First-principles data

Within r²SCAN, 4H hexagonal Ag is found to have a S11 + S12 at 0 K of 5.66 1/TPa, a s13(0 K) of -2.38 1/TPa and a s33(0 K) of 8.17 1/TPa.

LaYO3 (space group Ibca) was studied in r²SCAN, where its s11(0 K) equals 8.96 1/TPa, its s22(0 K) equals 8.59 1/TPa, its s33(0 K) equals 8.59 1/TPa, its s12(0 K) equals -3.02 1/TPa, its s13(0 K) equals -3.18 1/TPa and its s23(0 K) equals -3.05 1/TPa.

orthorhombic Ba2SiO4 was studied in r²SCAN, where its s11(0 K) equals 8.00 1/TPa, its s22(0 K) equals 10.3 1/TPa, its s33(0 K) equals 10.9 1/TPa, its s12(0 K) equals -2.55 1/TPa, its s13(0 K) equals -2.61 1/TPa and its s23(0 K) equals -2.93 1/TPa.

Within r²SCAN, CrB-type CaSi is found to have a s11(0 K) of 10.8 1/TPa, a s22(0 K) of 11.1 1/TPa, a s33(0 K) of 8.74 1/TPa, a s12(0 K) of -2.49 1/TPa, a s13(0 K) of -1.91 1/TPa and a s23(0 K) of -1.86 1/TPa.